First-principles data

Cd5SeS4 [I-4m2] by DD-r²SCANH with spin-orbit coupling → calculated VBM–CBM gap 2.33 eV
ZnCd<sub>2</sub>HgSe<sub>4</sub> [I-42m, no. 121] by hybrid DFT (HSE06) → calculated VBM–CBM gap 1.23 eV
HfSn3O8 [P422] by vdW-DF → calculated VBM–CBM gap 1.69 eV
PrCsSiO<sub>4</sub> [P2<sub>1</sub>/m, no. 11] by hybrid DFT (HSE06) (remark: 4f levels left out) → calculated VBM–CBM gap 6.24 eV
NaLiTe [P-62m] by hybrid DFT (HSE06) → calculated VBM–CBM gap 3.15 eV
CaTaVO6 [Cm] by hybrid DFT (HSE06) → calculated VBM–CBM gap 4.25 eV
CuMnP2O7 [C2] by r²SCAN+U → calculated VBM–CBM gap 0.50 eV
Au3Ni5 [I-4m2], spins ferromagnetic by HISS → calculated VBM–CBM gap 0.00 eV
BaAlP<sub>2</sub>O<sub>8</sub> [P-3m1, no. 164] by hybrid DFT (HSE06) → calculated VBM–CBM gap 0.00 eV
Rb8Fe2O7 [P21/c] by hybrid DFT (HSE06) → calculated VBM–CBM gap 2.90 eV
AlAuTe<sub>2</sub> [I-42d, no. 122] by r²SCAN+D3(BJ) → calculated VBM–CBM gap 0.81 eV
In<sub>2</sub>Ir<sub>3</sub>CoZr<sub>2</sub> [C222, no. 21], biaxial ε<sub>∥</sub> = +2%, (010) plane by HSEsol → calculated VBM–CBM gap 0.00 eV
Sr2NiScPO3 [P4/nmm] by hybrid DFT (HSE06) → calculated VBM–CBM gap 0.00 eV; vs measured: band gap = 0 eV (a metal, no gap)
SrSiF<sub>6</sub> (strontium fluorosilicate) [R-3, no. 148] by vdW-DF3-opt1 → calculated VBM–CBM gap 7.54 eV
Si<sub>3</sub>As<sub>4</sub> [P-43m, no. 215] by hybrid DFT (HSE06) → calculated VBM–CBM gap 0.94 eV
FrK3Cl4 [Cmmm] by HISS+SOC → calculated VBM–CBM gap 6.47 eV
FeC<sub>6</sub>H<sub>2</sub>O<sub>4</sub>N<sub>2</sub>·2H<sub>2</sub>O [P-1, no. 2] by hybrid DFT (HSE06) → calculated VBM–CBM gap 1.21 eV
RbBO<sub>2</sub> (rubidium metaborate) [R-3c, no. 167] by GW (G0W0@r²SCAN) → calculated VBM–CBM gap 7.31 eV
IrAsSe [P2<sub>1</sub>3, no. 198] by QSGW → calculated VBM–CBM gap 2.24 eV
PdAg<sub>2</sub>NaCl<sub>8</sub> [P2/m, no. 10] by hybrid DFT (HSE06) → calculated VBM–CBM gap 0.00 eV
Bi2IrS4Br [C2/m] by hybrid DFT (HSE06) → calculated VBM–CBM gap 1.45 eV
NbAlPb<sub>2</sub>O<sub>6</sub> [Fm-3m, no. 225] by hybrid DFT (HSE06) → calculated VBM–CBM gap 3.61 eV
MgK<sub>6</sub>Br<sub>8</sub> [Fm-3m, no. 225] by hybrid DFT (HSE06) → calculated VBM–CBM gap 5.46 eV
PbB2Se4 [I422], (100) surface, 14.8 Å film by hybrid DFT (HSE06) → calculated VBM–CBM gap 2.32 eV
BiTeBr (bismuth telluride bromide) [P3m1, no. 156] by hybrid DFT (HSE06) → calculated VBM–CBM gap 1.73 eV; vs measured: band gap = 0.54 eV
Ni<sub>2</sub>Y<sub>3</sub>Lu<sub>3</sub> [Pmc2<sub>1</sub>, no. 26] by DFT (r2SCAN) → calculated VBM–CBM gap 0.00 eV
CdAgSbS<sub>4</sub> [P1, no. 1] by DFT (PBEsol) → calculated VBM–CBM gap 0.63 eV
sinhalite (AlMgBO<sub>4</sub>) by hybrid DFT (HSE06) → calculated VBM–CBM gap 8.34 eV
Fr3ThF7 [Cm] by hybrid DFT (HSE06) → calculated VBM–CBM gap 7.29 eV
C<sub>3</sub>H<sub>5</sub>N<sub>3</sub>O<sub>8</sub> [Cmc2<sub>1</sub>, no. 36] by hybrid DFT (HSE06) → calculated VBM–CBM gap 5.57 eV
Au<sub>4</sub>AgPd<sub>7</sub> [P-1, no. 2] by DFT (r2SCAN) → calculated VBM–CBM gap 0.00 eV
Ti<sub>6</sub>Si<sub>2</sub>C [P-62m, no. 189] by DFT-LDA → calculated VBM–CBM gap 0.00 eV